First-principles data

compound & space group & theory & number of electrons in occupied 3p states per S atom & mean energy of the filled sulfur 3p states measured from the valence band edge [eV] \\
\hline
Cd5TeS4 & #119 & r2SCAN+rVV10 & 5.2 & -2.63 \\